Calculated properties

Hf6FeAs2 in P-62m
functional: PBEsol+DMFT
coefficient of the T-linear term in the electronic heat capacity: 20.475 mJ/(mol K²)